r²SCAN+rVV10 run on rhombohedral Bi4Y5K2Se2 [No. 166] finished: net magnetic moment μ = 0.0 Bohr magnetons per atom
r²SCAN run on tetragonal Bi2GaNi7As2 [No. 139] finished: lightness (L*) = 84, CIE 1976 a* coordinate = -1, CIE b* = 4, CIELAB chroma = 4
PET-OMAD-S (machine-learned potential) run on monoclinic AlCa2GeP [No. 11] finished: VRH shear modulus G = 26.45 GPa, Young's modulus (Voigt–Reuss–Hill average) = 67.53 GPa, Voigt-Reuss-Hill Poisson ratio ν_VRH = 0.277, aggregate compressional wave velocity V_P = 5.322 km/s, polycrystalline transverse sound velocity = 2.958 km/s, Debye temperature derived from elastic moduli = 344.1 K
r²SCAN+rVV10 run on Cs2La4Cu4S9 [C2/m] finished: mean Bader charge on cesium atoms = 0.80 e, mean Bader charge on lanthanum atoms = 1.86 e, mean Bader charge on copper atoms = 0.44 e, mean Bader charge on sulfur atoms = -1.20 e
r²SCAN run on rhombohedral PdY3Na3O8 [No. 166] finished: average volume per atom = 14 A^3/atom
r²SCAN run on tetragonal Rh5FeTi2B2 [No. 127] finished: D_calc = 9.10 g/cm^3, ΔE vs. competing phases = 63 meV/atom, cohesion energy = 5.99 eV/atom, D(E_F) = 0.52 per eV per atom
r²SCAN run on orthorhombic RhRu2NpB2 [No. 65] finished: lightness (L*) = 76, CIE 1976 a* coordinate = 4, CIE b* = 3, CIELAB chroma = 5
r²SCAN run on rhombohedral Al2AgLa [No. 166] finished: volume-specific absorption cross-section σ_abs/V of a small sphere in H₂O (400–700 nm) = 15 μm²/μm³, volume-specific absorption cross-section σ_abs/V of a small sphere in H₂O (700–1350 nm) = 4.6 μm²/μm³
r²SCAN run on orthorhombic Ag4Mg5Sr2 [No. 71] finished: mean Bader atomic volume of strontium = 20.8 Å3, mean Bader atomic volume of magnesium = 14.7 Å3, mean Bader atomic volume of silver = 37.8 Å3
r²SCAN run on Tm2O3 [C2/m] finished: elastic tensor component C46 = 9.4 GPa
r²SCAN run on hexagonal Ta3B2S [No. 194] finished: bare plasma frequency ω_pl = 4.40 eV, √⟨v_F²⟩ = 6.39 ×10⁵ m/s, ρ_0λ product = 16.9 ×10⁻¹⁶ Ω m², lowest Drude plasma frequency = 3.91 eV, ħω_p (max) = 4.63 eV, resistivity × MFP along the best axis = 15.6 ×10⁻¹⁶ Ω m²
r²SCAN run on monoclinic W4NiS8 [No. 11] finished: K_0 = 51 GPa